Simulation summary

MnCo$_2$ intermetallic (#63), (010) facet, 19.0 Å film
functional: mBEEF
remark: doubtful
work function: 4.54 eV

CdSnBi$_2$ intermetallic (#122), (102) facet
functional: r2SCAN+rVV10
work function: 4.18 eV

(10$\bar{1}$0) Bi$_2$AsTe surface (#166), 3.9 Å film
functional: LDA
work function: 4.68 eV

LaCu2 (P6/mmm), (0001) surface, ending in 2 Cu over La
functional: r²SCAN
work function: 4.28 eV